Simulation summary

formula, space group, case, functional, remark, result, experiment
hexagonal HfSeTe, "P63mc, No. 186", -, r2SCAN+rVV10, -, energy of formation -1.25 eV per atom, -
tetragonal Ca2Ni2O5, "P4/mmm, No. 123", "biaxially strained by +3.6% in the (110) plane, cell otherwise fixed", DFT (r2SCAN), doubtful, density of states within about 0.2 eV of the Fermi level 0.442 states/eV per atom, -
orthorhombic Al2CaF2O8Sr5, "Fmm2, No. 42", F vacancy, r2SCAN with HSE06 band edges, -, emission width at 300 K (hole capture at charge 0) 0.63 eV, -
tetragonal CdCl6In2Sr, "P4mm, No. 99", -, r2SCAN+rVV10, -, energy of formation -1.62 eV per atom, -
trigonal GaS3Si, "P-31m, No. 162", electron carriers, HSE06 + SOC, -, Seebeck coefficient at 300 K (doping 1e+18 per cm³) -544 μV/K; Seebeck coefficient at 300 K (doping 1e+19 per cm³) -347 μV/K; Seebeck coefficient at 300 K (doping 1e+20 per cm³) -162 μV/K; Seebeck coefficient at 300 K (doping 1e+21 per cm³) -44 μV/K, -
monoclinic Nb2O10TaV, "Cm, No. 8", under 4 GPa, DFT (r2SCAN), -, hole mass (harmonic mean over directions) 1.986 m_e, -
monoclinic C10H11CrNO2, "P21/m, No. 11", -, r2SCAN+rVV10, -, electron mass (at 5° from c) 1.4 m_e; electron mass (along b) 4.7 m_e; electron mass (at 5° from the normal to the bc plane) 16 m_e, -
AcTcO4F2, P1, -, DFT (r2SCAN), -, electron mass (at 17° from the normal to the bc plane) 5.0 m_e; electron mass (at 19° from the normal to the ac plane) 7.0 m_e; electron mass (at 20° from c) 15 m_e, -
Ir2Al2Si, P-3m1, -, DFT (r2SCAN), -, reflectance (450 nm) 37 %; reflectance (550 nm) 25 %; reflectance (633 nm) 47 %; reflectance (650 nm) 49 %, -
Ca6Rh2Ag, Immm, -, DFT (r2SCAN), -, nearest neighbours (Rh–Rh) 2.68 Å; nearest neighbours (Ca–Rh) 2.82 Å; nearest neighbours (Rh–Ag) 2.98 Å; nearest neighbours (Ca–Ag) 3.25 Å, -
SrMg2Ga2N4, Cm, "(010) surface, ending in SrMg2Ga2N4 over SrMg2Ga2N4, from the bulk band edges", hybrid DFT (HSE06), -, surface electron affinity 1.92 eV, -
MgGeP2O8, C2/m, -, r2SCAN+D3(BJ), doubtful, hole mass (harmonic mean over directions) 1.827 m_e, -
NbAl, P21/m, -, DFT (r2SCAN), -, quadrupole coupling size (Al) 5.54 MHz; highest NQR line (Al) 1.48 MHz, -
monoclinic Au8Mg2Mn, "C2/m, No. 12", -, DFT (r2SCAN), -, calculated band gap with spin-orbit coupling 0.00 eV, -
orthorhombic CoIn2Y5, "Pbam, No. 55", -, DFT (r2SCAN), -, states at the Fermi level per eV per atom of its element (Y 4d) 0.56; states at the Fermi level per eV per atom of its element (Co 3d) 0.18; states at the Fermi level per eV per atom of its element (In 5s) 0.010; states at the Fermi level per eV per atom of its element (In 5p) 0.34, -
Lu2MoO6, I-42m, -, DFT (r2SCAN), -, bulk modulus 142 GPa, -
orthorhombic Ge4SSe3 (100) surface, "Pmn21, No. 31", "top layer Ge2Se2, then Ge2SeS, from the bulk band edges", DFT (r2SCAN), -, surface ionization energy 4.64 eV, -
CrFeAs2, Pnnm, "double counting: fixed, bands: r2scan, kelvin: 600", r2SCAN+DMFT at 600 K with a fixed double counting, -, "magnetic ions' share of the states at the poorer edge of the gap by DMFT, taken as 0 if there is no gap or a wide band sets it 0.00 %", -
monoclinic scandium chloride, "P21/c, No. 14", under 8 GPa, G0W0+BSE, -, binding energy of the lowest direct exciton 0.681 eV; energy of the lowest bright exciton 4.467 eV; refractive index at 589 nm with excitons 2.240, -
rhombohedral AlMn4Ti4, "R-3, No. 148", -, DFT (r2SCAN), -, density 5.52 g/cm³; cohesive energy 4.10 eV/atom; states at Fermi level 0.87 per eV per atom, -
Sr2ScHfAs4, P2/m, -, r2SCAN+rVV10, -, mean Bader charge (Sr) 1.39 e; mean Bader charge (Sc) 1.68 e; mean Bader charge (Hf) 1.87 e; mean Bader charge (As) -1.58 e, -
TiGa3(001) deposited on BeO(10-10), -, -, r2SCAN+rVV10, -, shortest distance across 2.17 Å; interface dipole 0.67 eV, -
orthorhombic silver telluride, "P212121, No. 19", -, DFT (r2SCAN), -, nearest neighbours (Ag–Te) 2.84 Å, -
monoclinic S4SeSr5, "C2/m, No. 12", N substitutional on Se, hybrid DFT (HSE06), -, transition level above valence band (+1/0) 0.77 eV; transition level below conduction band (+1/0) 2.52 eV; transition level above valence band (0/-1) 1.75 eV; transition level below conduction band (0/-1) 1.54 eV, -
tetragonal AlCFe2Ru, "P4/mmm, No. 123", ↑↑↓ spin order, DFT (r2SCAN), -, density of states within about 0.4 eV of the Fermi level 0.573 states/eV per atom; spin polarisation near the Fermi level -6.04 %; largest spin moment on one atom 2.233 μB, -
Ba2CaPt7B2, R-3m, -, DFT (r2SCAN), -, elastic constant (C11) 233 GPa; elastic constant (C12) 96.1 GPa; elastic constant (C13) 82.4 GPa; elastic constant (C33) 194 GPa; elastic constant (C44) 39.9 GPa; elastic constant (C14) 5.9 GPa, -
orthorhombic chromium(II) chloride, "Pnnm, No. 58", -, r2SCAN+rVV10, -, spin moment of Cr 3.39 μB, "ordered moment 3.68 μB (for Cr, 4.2 K)"
trigonal Ga3NPSb, "P3m1, No. 156", strained +2.25% in shear between [0001] and [11-20], DFT-PBEsol, -, lowest optical phonon at the zone centre (negative if imaginary) 44.12 cm⁻¹, -
L12 Cu3Al, Pm-3m, -, r2SCAN+rVV10, -, work of adhesion to MgO(001) by r2SCAN+rVV10 0.81 J/m²; wetting ratio with MgO(001) by r2SCAN+rVV10 0.21, -
monoclinic Ba3In2Pd, "C2/c, No. 15", -, DFT (r2SCAN), -, mean Bader basin volume (Ba) 34.2 Å³; mean Bader basin volume (Pd) 37.5 Å³; mean Bader basin volume (In) 44.1 Å³, -
tetragonal AlMg2Sn, "I4/mmm, No. 139", -, DFT (r2SCAN), -, resistivity from phonons at 300 K (in the basal plane) 6.732 μΩ cm; resistivity from phonons at 300 K (along c) 9.712 μΩ cm; electron-phonon coupling constant λ 0.531; electrons' mean free path at 300 K 11.79 nm, -
orthorhombic perovskite calcium titanate, -, electron carriers, HSE06 + SOC, -, Seebeck coefficient at 600 K (doping 1e+18 per cm³) -720 μV/K; Seebeck coefficient at 600 K (doping 1e+19 per cm³) -522 μV/K; Seebeck coefficient at 600 K (doping 1e+20 per cm³) -328 μV/K; Seebeck coefficient at 600 K (doping 1e+21 per cm³) -151 μV/K, -